DFT results

Q: What does r2SCAN give for a (100)-oriented ScZr3N surface (space group No. 221) (ScZr-terminated, with Zr2N beneath)?
A: The work function is 3.26 eV.

Task: estimate the r2SCAN result for a (20-21)-oriented alpha-MnAs surface.
Answer: work function 4.71 eV

Q: What does PBEsol give for a (001)-oriented La2BiTe surface (space group No. 141) (9.7 Å film) (remark: doubtful)?
A: The work function is 3.19 eV.

Q: What does r2SCAN give for the (110) surface of VAu4 (space group I4/m) (ending in Au over Au and V)?
A: The work function is 4.91 eV.

Q: What does r2SCAN give for a (01-12)-oriented Mn3Ge2 surface (space group No. 166)?
A: The work function is 4.30 eV.

Q: What does r2SCAN give for the (001) surface of Ca4YIn5 (space group P4/mmm) (ending in In over Y)?
A: The work function is 4.05 eV.

Task: estimate the r2SCAN result for a (101)-oriented LaMn2Si2B surface (space group No. 123) (MnB-terminated, with Si beneath).
Answer: work function 4.64 eV

Task: estimate the r2SCAN result for the (101) surface of Mo3Al4Si2 (space group C2).
Answer: work function 4.56 eV

Q: What does r2SCAN give for the (0001) surface of ZrPt3Al2 (space group P63/mmc) (ending in Al over Pt)?
A: The work function is 4.62 eV.

Q: What does r2SCAN+rVV10 give for a (100)-oriented LaRuNiGa2 surface (space group No. 129) (4.3 Å film)?
A: The work function is 3.11 eV.

Q: What does r2SCAN+rVV10 give for a (110)-oriented La5Si2P2 surface (space group No. 64) (La-terminated, with Si beneath)?
A: The work function is 2.88 eV.

Task: estimate the r2SCAN result for the (100) surface of SrRh2Sn2 (space group I4/mmm) (8.8 Å film).
Answer: work function 3.87 eV

Task: estimate the r2SCAN result for a (110)-oriented YNi4As2 surface (space group No. 136) (Y2As2-terminated, with 2 Ni beneath).
Answer: work function 3.28 eV

Q: What does r2SCAN give for a (111)-oriented TbCu4Ag surface (space group No. 216) (terminated by 3 Cu, with Tb beneath)?
A: The work function is 4.69 eV.

Task: estimate the r2SCAN result for a (131)-oriented Zr2Ni3Si4 surface (space group No. 64) (no spin).
Answer: work function 4.56 eV

Task: estimate the r2SCAN result for a (011)-oriented TiTa2C3 surface (space group No. 71) (Ti-terminated, with C beneath).
Answer: work function 3.16 eV

Task: estimate the r2SCAN result for a (10-10)-oriented 1H-CaAlSi surface (space group No. 187) (terminated by a half layer of Ca, with Al beneath).
Answer: work function 3.39 eV

Q: What does r2SCAN give for a (100)-oriented double perovskite LiBa2OsO6 surface (O-terminated, with 2 Ba beneath)?
A: The work function is 3.13 eV.

Task: estimate the r2SCAN result for a (201)-oriented Mg8Pd2Zn surface (space group No. 12) (Mg-terminated, with Mg and Mg beneath).
Answer: work function 3.40 eV

Q: What does PBEsol+U give for a slab cut parallel to the (001) plane of Tm (about 8 Å thick, with Y for the outermost Tm) (remark: doubtful)?
A: The work function is 2.89 eV.

Q: What does r2SCAN give for a (100)-oriented Dy3InN surface (space group No. 221) (DyIn-terminated, with Dy2N beneath)?
A: The work function is 3.17 eV.

Task: estimate the r2SCAN result for a (0001)-oriented LuAuSi surface (space group No. 187) (Au-terminated, with Si beneath).
Answer: work function 4.44 eV

Task: estimate the r2SCAN result for a (11-20)-oriented SrCu2Sn surface (space group No. 194) (8.8 Å film).
Answer: work function 3.59 eV

Q: What does r2SCAN give for the (10-13) surface of Ni2ZrGe (space group P63/mmc)?
A: The work function is 4.03 eV.

Task: estimate the r2SCAN+rVV10 result for a (131)-oriented Ge5Te6 surface (space group No. 12) (Ge5Te6-terminated, with Ge5Te6 beneath).
Answer: work function 4.92 eV

Task: estimate the r2SCAN result for a (001)-oriented Fe2PdAl3 surface (space group No. 123) (Al-terminated, with Fe, Al and Fe beneath).
Answer: work function 3.29 eV

Task: estimate the PBEsol result for a (301)-oriented Co2NbSn surface (space group No. 139).
Answer: work function 4.05 eV

Q: What does r2SCAN give for a (001)-oriented KBa2Bi2O7 surface (space group No. 139)?
A: The work function is 2.47 eV.

Q: What does r2SCAN give for a (0001)-oriented Sm2Co7B3 surface (space group No. 191) (SmCo2-terminated, with 3 Co beneath)?
A: The work function is 3.66 eV.

Task: estimate the r2SCAN result for a (31-1)-oriented HfZrC surface (space group No. 12).
Answer: work function 3.62 eV

Task: estimate the HSE06 result for a (100)-oriented BaAgSi surface (space group No. 71) (8.9 Å film).
Answer: work function 2.99 eV

Task: estimate the r2SCAN result for a (110)-oriented Ba3MgAg2 surface (space group No. 123) (5.7 Å film).
Answer: work function 2.21 eV